r2SCAN+U gives K₃Cu₂PdF₉ in P4/mmm, tetragonal a unit cell volume of 208.7 Å³ and a number of formula units Z of 1.

DFT (PBEsol) gives K₂SeBr₃I₃ in R3m, rhombohedral a unit cell volume (hexagonal axes) of 954.4 Å³ and a number of formula units Z of 3.

r2SCAN meta-GGA gives Ti₄In₂ON in P3̄m1, trigonal a unit cell volume of 114.2 Å³ and a number of formula units Z of 1.

DFT (PBE) predicts that NaMnO₄ in I4₁/a, tetragonal has a unit cell volume of 337.0 Å³, a number of formula units Z of 4 and a volume per atom of 14.04 Å³.

DFT (PBEsol) gives delafossite ScCuO₂ in R3̄m, rhombohedral a unit cell volume (hexagonal axes) of 151.3 Å³, a number of atoms in the cell of 12 and a volume per atom of 12.61 Å³.

DFT (PBE) gives TiTc₃ in Fm3̄m, cubic a unit cell volume (Z = 4) of 235.5 Å³.

r2SCAN meta-GGA predicts that MgBi4O8 in P-1 has a unit cell volume (Z = 1) of 198.0 Å³.

r2SCAN meta-GGA predicts that Be₆BN₄ in P3̄m1, trigonal has a unit cell volume of 149.6 Å³ and a number of formula units Z of 2.

PET-MAD-S 1.6 (machine-learned potential) gives Sn₂Ge₃ in Cm, monoclinic a unit cell volume of 554.9 Å³ and a number of formula units Z of 4.

DFT (PBEsol) gives ordered Hf₀.₅Ti₀.₅O₂ in Pmmm, orthorhombic a unit cell volume (12 atoms) of 137.5 Å³ and a volume per atom of 11.46 Å³.

r2SCAN+rVV10 predicts that Fr₂CuAsCl₆ in Fm3̄m, cubic has a unit cell volume (Z = 4) of 1044 Å³ and a volume per atom of 26.10 Å³.

r2SCAN+U predicts that Fe₂VO₄F in I4₁/amd, tetragonal has a unit cell volume (Z = 4) of 416.0 Å³ and a volume per atom of 13.00 Å³.